Computed values

Within SevenNet-l3i5 (machine-learned potential), Mg$_{2}$LaPd (Cmcm) is found to have a unit cell volume (Z = 4) of 383.1 Å³.